Calculated properties

monoclinic Cl6Ga2LiSc (space group P21/c, #14)
functional: r2SCAN
formation energy relative to the convex hull: 87 meV per atom
cohesive energy: 3.59 eV atom⁻¹
crystal density: 2.82 g/cm³

tetragonal K2MgSiTe4 (space group I-42m, #121)
functional: r2SCAN+rVV10
pressure derivative of the average refractive index (dn/dP): 51.64 10⁻³ per GPa
highest photoelastic stress coefficient: 39.59 per TPa
maximum acousto-optic figure of merit M2 for longitudinal waves: 87.37 10⁻¹⁵ s³/kg
max. Brillouin FOM (n⁷p²/ρv): 1344 10⁻⁹ m² s/kg

rhombohedral Pd20Te7 (01-12)/cubic SrF2 (110)
functional: r2SCAN+rVV10
shortest film–substrate distance: 2.28 angstrom
interface dipole Δ: 0.950 eV

trigonal Ge2PdPt2Y (space group P-3m1, #164)
functional: r2SCAN
Vzz at the Ge nucleus: 10.1 ×10²¹ V/m²
Ge quadrupolar asymmetry parameter ηQ: 0.00
size of the Ge NMR quadrupolar coupling CQ: 47.8 MHz
highest zero-field quadrupole resonance frequency of the Ge nuclei: 7.97 MHz

orthorhombic ordered Mg0.5Zn0.5Te (space group Pmn21, #31)
functional: r2SCAN+rVV10
bulk modulus B: 45 GPa

orthorhombic Cl7Mg2Tl3 (space group Cmmm, #65)
functional: r2SCAN+rVV10
formation energy relative to the convex hull: 21 meV per atom
cohesive energy: 3.38 eV atom⁻¹
crystal density: 5.05 g/cm³
formation enthalpy with spin-orbit coupling: -1.675 eV atom⁻¹

marcasite-type ruthenium diarsenide (space group Pnnm, #58)
functional: r2SCAN
mean CLTE (100 K): 3.4 ppm/°C
mean CLTE (200 K): 5.9 ppm/°C
mean CLTE (300 K): 6.6 ppm/°C
mean CLTE (400 K): 6.9 ppm/°C
mean CLTE (500 K): 7.0 ppm/°C
mean CLTE (700 K): 7.1 ppm/°C

Na2Ag2USe4 (space group C2/m)
functional: r2SCAN
net spin moment: 0.22 μB/atom

cubic Nd2O7Pt2 (space group Fd-3m, #227)
functional: r2SCAN
electron Fröhlich parameter αe: 1.64
e⁻ polaron binding energy: 67 meV
electron polaron mass: 1.4 m_e
Fröhlich polaron coupling constant for holes: 2.06
h⁺ polaron binding energy: 85 meV
m* (hole polaron): 2.4 m_e

tetragonal AuLi4 (space group I4/mmm, #139), constrained to the AuMg4 lattice
functional: PET-MAD-S 1.6 (machine-learned potential)
remark: doubtful: it relaxed to a cell whose proportions differ from the given one's by over 8%
lowest ω_opt(Γ) (< 0 if imaginary): 67.31 cm⁻¹

monoclinic CFeHfRu2 (space group P2/m, #10), Zr atom occupying a Hf lattice site (ZrHf), on 1 of 6 sublattice sites
functional: r2SCAN
substitution energy E_sub: 0.14 eV

tetragonal Ir2Sb2Sr (space group P4/nmm, #129)
functional: r2SCAN
volume: 22.1 A^3/atom

orthorhombic BaPbS2 (space group Amm2, #38)
functional: r2SCAN+rVV10
net spin moment: 0.00 μB/atom

triclinic GeK2Se3 (space group P-1, #2), hole carriers
functional: r2SCAN + spin-orbit coupling
maximum power factor per unit relaxation time (PF/τ) at 300 K: 13 ×10¹⁰ W/(m K² s)
maximum power factor per unit relaxation time (PF/τ) at 600 K: 16 ×10¹⁰ W/(m K² s)
maximum power factor per unit relaxation time (PF/τ) at 900 K: 15 ×10¹⁰ W/(m K² s)

tetragonal NbPtRu2 (space group P4/mmm, #123)
functional: HSE06
theoretical band gap: 0.00 eV

Ti3WN5 (space group P3m1)
functional: r2SCAN
crystal density: 7.67 g/cm³
cohesive energy: 6.41 eV atom⁻¹
electronic DOS g(EF): 0.39 per eV per atom

trigonal N4O2Zr9 (space group P-3c1, #165)
functional: r2SCAN
Fermi-level DOS projected onto Zr 4d orbitals (per eV per Zr atom): 0.48
Fermi-level DOS projected onto O 2p orbitals (per eV per O atom): 0.10
Fermi-level DOS projected onto N 2p orbitals (per eV per N atom): 0.096

monoclinic silver diphosphide (AgP2) (space group P21/c, #14)
functional: r2SCAN + spin-orbit coupling
remark: The undoped crystal's own electrons and holes change the coefficient by 10 μV/K or more up to 10¹⁸ per cm³ at 900 K, and the second set's often at heavier doping and lower temperature too. Those values hang on the gap, and on giving electrons and holes the same relaxation time. r2SCAN usually makes a gap too narrow. HSE06 gives these bands a gap of 1.23 eV
thermopower of the undoped material at 600 K assuming DOS-proportional scattering: 360 μV K⁻¹
thermopower of the undoped material at 900 K assuming DOS-proportional scattering: 264 μV K⁻¹

monoclinic LiO4SiY(011) (space group P21/c, #14), Li-terminated, with O beneath
functional: r2SCAN
Δz of surface Li (positive away from the slab center): -0.41 angstrom

tetragonal Au3Ba2BiZn4 (space group P-4m2, #115)
functional: r2SCAN
real part of the relative permittivity at 633 nm: -4.0
ε″(633 nm): 18

tetragonal Cu4Ga2HfSc (space group P4/mmm, #123)
functional: LDA (VWN)
electronic density of states near the Fermi level (within about 0.2 eV): 0.628 states/eV per atom

triclinic AuCoF6 (space group P-1, #2), 300 K
functional: r2SCAN+U+rVV10
median group speed of heat-carrying modes in the direction of best heat conduction: 1.9 km/s
median phonon scattering time for heat-carrying modes in the direction of best heat conduction: 3.9 ps

CsKC4N6 (space group C2/c)
functional: r2SCAN shifted to the HSE06 gap
RI at 589 nm (along b): 1.56
refractive index at 589 nm at 10° to the c axis: 1.61
principal refractive index at 589 nm (axis close to the bc-plane normal): 1.84

orthorhombic As3CsRb (space group Fmmm, #69)
functional: TASK
theoretical band gap: 1.04 eV

N-niobium pentoxide, hole carriers
functional: r2SCAN + spin-orbit coupling
remark: The holes are so heavy that they may hop rather than move in bands, which the calculation assumes
maximum power factor per unit relaxation time (PF/τ) at 300 K: 4.2 ×10¹⁰ W/(m K² s)
maximum power factor per unit relaxation time (PF/τ) at 600 K: 7.5 ×10¹⁰ W/(m K² s)
maximum power factor per unit relaxation time (PF/τ) at 900 K: 11 ×10¹⁰ W/(m K² s)

cubic CoFe3N4 (space group P-43m, #215), j: 1.1, double counting: following, bands: r2scan, kelvin: 600
functional: r2SCAN+DMFT at 600 K with J = 1.1 eV, paramagnetic
paramagnetic DMFT band gap: 0.0 eV

rhombohedral PdSi9 (space group R-3m, #166), NSP calculation
functional: r2SCAN
formation energy: -0.06 eV atom⁻¹

monoclinic Fe4Pd2Rh3 (space group C2/m, #12)
functional: r2SCAN
theoretical band gap: 0.00 eV

triclinic CsH6I3 (space group P-1, #2)
functional: r2SCAN+rVV10
mean Bader charge on cesium atoms: 0.85 e
mean Bader charge on hydrogen atoms: 0.02 e
mean Bader charge on iodine atoms: -0.32 e

ordered Hf0.5Zr0.5O2 (space group Cmmm, #65), F atom occupying an O lattice site (FO), on the 4g position, fractional coordinates 0.3, 0, 0
functional: r2SCAN with HSE06 band edges
remark: further charges may be stable
zero-phonon line for hole capture in charge state 0: 4.66 eV
dFC (hole capture, initial charge state 0): 0.91 eV
average phonon energy for hole capture in charge state 0: 78 meV
lower bound on the HR factor for hole capture at charge 0: 11.6
classical barrier for nonradiative hole capture in charge state 0: 3.88 eV
emission peak energy for radiative hole capture in charge state 0: 3.76 eV

monoclinic ordered Ba0.2Ca0.8Te0.6Se0.4 (space group Cm, #8)
functional: r2SCAN
harmonic mean of the directional hole effective masses: 0.421 m_e

MoMnRuAl (space group F-43m)
functional: r2SCAN
DOS at the Fermi level: 0.56 per eV per atom